crystal; symmetry; functional; magnetic moment [μB per formula unit]
Fe3Co7; C2/m; DFT-r2SCAN; 21.99